Simulation summary

compound; theory; long-wave refractive index by DMFT
double perovskite CoSr2TeO6; PBEsol+DMFT at 600 K with no U on the anions, paramagnetic, at long wavelengths; 2.083